Simulation summary

Formula  Symmetry  Method  Remark  Result
K2LiCuF6  Fm-3m, No. 225  HSE06  -  unit cell volume (Z = 4) 506.4 Å³
Cs2SiF6  Fm-3m, No. 225  PET-MAD-S 1.6+D3(BJ) (machine-learned potential)  -  unit cell volume (Z = 4) 686.4 Å³
Cs2GeSnBr2Cl4  I4/mmm, No. 139  rev-vdW-DF2  -  unit cell volume 682.7 Å³; number of formula units Z 2; volume per atom 34.13 Å³
BaCaZnP2  Cmc2_1, No. 36  PET-OMat-S (machine-learned potential)  -  unit cell volume 506.3 Å³; number of atoms in the cell 20
CoAgCu3  R3m, No. 160  r2SCAN  -  unit cell volume (hexagonal axes, 15 atoms) 190.7 Å³
SmScGe  I4/mmm, No. 139  r2SCAN  -  unit cell volume 305.5 Å³; number of formula units Z 4
Tl4Ta2S11  P-1, No. 2  PBE  -  unit cell volume (Z = 2) 970.7 Å³; volume per atom 28.55 Å³
W2ReMoSn2  Cmcm  r2SCAN  -  unit cell volume 442.3 Å³; number of atoms in the cell 24
Mo4Cr3WMn4Ga4  P-43m, No. 215  SevenNet-l3i5 (machine-learned potential)  -  unit cell volume (16 atoms) 212.4 Å³; volume per atom 13.28 Å³
Nb5VMn4  P4/mmm, No. 123  r2SCAN  -  unit cell volume (Z = 1) 145.4 Å³; volume per atom 14.54 Å³
Gd2Te2O7  Fd-3m, No. 227  r2SCAN  -  unit cell volume (Z = 8) 1247 Å³
ordered Na0.8K0.2I  R-3m, No. 166  PBEsol  -  unit cell volume (hexagonal axes) 1042 Å³; number of atoms in the cell 30; volume per atom 34.75 Å³
Y3C  P-3m1, No. 164  vdW-DF3-opt2  -  unit cell volume 99.32 Å³; number of formula units Z 1
CoMn7  Fm-3m, No. 225  HSE12  doubtful  unit cell volume 562.5 Å³; number of atoms in the cell 32
NaLaO2  R-3m, No. 166  PBEsol  -  unit cell volume (hexagonal axes, 12 atoms) 190.7 Å³
Mg6SiSnGe  Imm2, No. 44  PBEsol  -  unit cell volume 407.5 Å³; number of atoms in the cell 18
HfTi2Si3C6  P31m, No. 157  MACE-MPA-0 (machine-learned potential)  -  unit cell volume 145.5 Å³; number of formula units Z 1; volume per atom 12.12 Å³
trigonal Y2O2S  -  r2SCAN0  -  unit cell volume (Z = 1) 81.40 Å³; volume per atom 16.28 Å³
PbCd3SnTe5  Cm, No. 8  PBEsol  -  unit cell volume 579.1 Å³; number of formula units Z 2
Al2AsSb  P-4m2  PBE  -  unit cell volume 107.1 Å³; number of atoms in the cell 4
La2ZnNiS6  P-1  r2SCAN+rVV10  -  unit cell volume 405.2 Å³; number of formula units Z 2
Cu3AsSe3S  R3m, No. 160  r2SCAN-L  -  unit cell volume (hexagonal axes, Z = 3) 504.4 Å³
Ga2O3  C2/m, No. 12  HSE06  -  unit cell volume (80 atoms) 831.2 Å³
LaScV2O8  I-4m2  PBEsol  -  unit cell volume 318.8 Å³; number of atoms in the cell 24; volume per atom 13.29 Å³
ordered Hf0.75Zr0.25N  Cmmm, No. 65  PBE  -  unit cell volume 186.7 Å³; number of atoms in the cell 16
Hf2Mn3Ru  P63/mmc  r2SCAN  -  unit cell volume (12 atoms) 187.4 Å³; volume per atom 15.62 Å³
In2B5Sb7  R3m, No. 160  HSE06  -  unit cell volume (hexagonal axes) 913.9 Å³; number of formula units Z 3
W3Si4  I4/mmm, No. 139  r2SCAN  -  unit cell volume (14 atoms) 192.4 Å³
VZrCN  P4/nmm  BEEF-vdW  -  unit cell volume 87.57 Å³; number of formula units Z 2
Nb2CSi  Imm2, No. 44  PBEsol  -  unit cell volume 103.4 Å³; number of atoms in the cell 8
CdFeO2  P4/mmm, No. 123  PBEsol  -  unit cell volume (4 atoms) 45.83 Å³
CuNi5O8  F-43m, No. 216  PBEsol  -  unit cell volume (56 atoms) 521.0 Å³